According to PBEsol, orthorhombic AlAs4BIn2 (space group Amm2, #38) has an elastic Debye temperature of 303.7 K.

According to r²SCAN+rVV10, tetragonal BiLa2Mg (space group P4/mmm, #123) has a states at the Fermi level of 0.22 per eV per atom.

According to r²SCAN+rVV10, monoclinic Cs2PuS4Th (space group P2/m, #10) has a states at the Fermi level per eV per atom of its element (Th 6d) of 0.34, a states at the Fermi level per eV per atom of its element (Th 5f) of 0.094, a states at the Fermi level per eV per atom of its element (Pu 6d) of 0.33, a states at the Fermi level per eV per atom of its element (Pu 5f) of 2.02 and a states at the Fermi level per eV per atom of its element (S 3p) of 0.027.

According to r²SCAN+rVV10, triclinic AgF8GeH2 (space group P-1, #2) has an electron mass (at 13° from c) of 9.6 m_e and an electron mass (at 12° from a) of 22 m_e.

At the r²SCAN+U level, rhombohedral CuFeO8P2 (space group R3, #146) shows an elastic constant (C15) of 0.6 GPa.

According to r²SCAN+rVV10, P42/mnm ZnF2(100) on R-3m SrCN2(01-12) has a work of separation of 0.692 J/m², a shortest distance across of 1.95 Å and an interface dipole of 0.959 eV.

At the r²SCAN level, orthorhombic CuFe6Ni5 (space group Cmmm, #65) (remark: metallic, and in good metals electrons carry most of the heat) shows a bulk over shear modulus of 2.32, a longitudinal sound speed of 5.93 km/s, a transverse sound speed of 3.10 km/s, a mean sound speed of 3.47 km/s, a Debye temperature of 461 K and a minimum lattice thermal conductivity of 1.3 W/(m K).

At the HSE06 level, rhombohedral CdSeTe4Zn4 (space group R3m, #160) shows a lowest optical phonon at the zone centre (negative if imaginary) of 27.54 cm⁻¹.

At the r²SCAN with spin–orbit coupling level, tetragonal magnesium cobalt hydride (remark: The undoped crystal's own electrons and holes change the coefficient by 10 μV/K or more up to 10¹⁹ per cm³ at 600 K and up to 10²⁰ at 900 K, and the second set's often at heavier doping and lower temperature too. Those values, of which some even have their sign reversed, hang on the gap, and on giving electrons and holes the same relaxation time. r2SCAN usually makes a gap too narrow. HSE06 gives these bands a gap of 1.32 eV) shows a undoped carriers of each sign (300 K) of 3e+16 per cm³, a undoped carriers of each sign (600 K) of 3.6e+18 per cm³ and a undoped carriers of each sign (900 K) of 2.2e+19 per cm³.

At the PBEsol level, tetragonal CoInSn (space group P4/mbm, #127) (1:1 superlattice) shows a density of 9.053 g/cm³, a mean distance to the nearest neighbour of 2.658 Å, a lattice constant a of 6.277 Å, a lattice constant c of 5.446 Å, a mean distance from Sn to its 15 nearest neighbours of 3.139 Å and a mean distance from In to its 15 nearest neighbours of 3.145 Å.

At the r²SCAN level, hexagonal Co2SbTe (space group P-6m2, #187) shows a net moment of 0.67 μB/atom.

According to r²SCAN+rVV10, amorphous As30Ge24Te26S20 (remark: a learned potential made the glass) has an electronic dielectric constant of 11.8 and a static dielectric constant of 18.2.

According to r²SCAN, hexagonal indium iodate (In(IO3)3) (space group P6_3, #173) (300 K) has a median free path (heat carriers) of 11 nm, a median speed (heat carriers) of 1.5 km/s and a median lifetime (heat carriers) of 7.0 ps.

At the r²SCAN level, a-Zr41Ca27Hf23Cu9 (remark: a learned potential made the glass; the alloy has partly unmixed; this method failed its lab check) shows a total thermal conductivity (100 K) of 1.53 W/(m K), a total thermal conductivity (150 K) of 2.16 W/(m K), a total thermal conductivity (200 K) of 2.76 W/(m K), a total thermal conductivity (250 K) of 3.37 W/(m K), a total thermal conductivity (400 K) of 5.22 W/(m K) and a total thermal conductivity (500 K) of 6.50 W/(m K).

At the r²SCAN+U+rVV10 level, trigonal nickel hexachlorostannate (NiSnCl6) (space group P-31c, #163) shows a distance to the next valence band of its spin of 0.00 eV.

According to PET-MAD-S 1.6 (machine-learned potential), tetragonal CuRuSi2Sr2 (space group P-4m2, #115) has a lowest optical phonon at the zone centre (negative if imaginary) of 97.55 cm⁻¹.

According to r²SCAN, hexagonal Ba2Mg6Zn3 (space group P-62m, #189) has a colour CIELAB (L*) of 84, a colour CIELAB (a*) of 3, a colour CIELAB (b*) of 3 and a colour CIELAB (C*) of 4.

At the PBEsol level, hexagonal Ga2PdPtSc2 (space group P-6m2, #187) shows an energy of formation of -0.98 eV/atom.

According to r²SCAN with spin–orbit coupling, electrons in Sr2MgP2 (space group Cmc21) has a Seebeck coefficient at 600 K (doping 1e+18 per cm³) of -503 μV/K, a Seebeck coefficient at 600 K (doping 1e+19 per cm³) of -308 μV/K, a Seebeck coefficient at 600 K (doping 1e+20 per cm³) of -141 μV/K and a Seebeck coefficient at 600 K (doping 1e+21 per cm³) of -67 μV/K.

At the r²SCAN+rVV10 with HSE06 band edges level, the BP(110) [F-43m]/CaCN2(01-12) [R-3m] interface shows a valence offset (film less substrate) of 2.55 eV and a conduction offset (film less substrate) of -0.36 eV.

At the r²SCAN level, tetragonal ordered Mg0.25Zn0.75Se (space group I-42m, #121) shows a static permittivity of 8.7.

According to PBEsol, a (10-10)-oriented hexagonal RhRu3 surface (space group P6_3/mmc, #194) has a work function of 5.08 eV.

According to r²SCAN+rVV10, tetragonal Ag2MgSbSe4 (space group I-4, #82) has a net spin moment (with spin-orbit coupling) of 0.68 μB per formula unit.

According to r²SCAN with HSE06 band edges, the Ge_i defect in orthorhombic ordered Sr0.5Ca1.5Ge (space group Pmc2_1, #26) (remark: further charges may be stable) has a unpaired electrons (charge +2) of 0.00, a unpaired electrons (charge +1) of 1, a unpaired electrons (charge 0) of 0.00 and a unpaired electrons (charge -2) of 0.00.